With r2SCAN, we obtain for Nb6SnTe (space group Pm-3) a NN Nb–Nb separation of 2.63 Å, a nearest-neighbour bond length d(Nb–Te) of 2.95 Å and a nearest-neighbour bond length d(Nb–Sn) of 2.96 Å.

Calculations on Cs3Tm(PO4)2 (space group P-3m1) with r2SCAN yield a nearest-neighbour bond length d(P–O) of 1.53 Å, a nearest-neighbour bond length d(Tm–O) of 2.22 Å and a nearest-neighbour bond length d(Cs–O) of 2.96 Å.